Computed values

formula & space group & theory & result \\
\hline
barium digermanide & P4$_{2}$/mmc, tetragonal & r²SCAN & volume of the unit cell (12 atoms) 340.2 Å³ \\
PbCd4Se5 & I-4 & HSE06 & unit cell volume 619.3 Å³; number of formula units Z 2; volume per atom 30.97 Å³ \\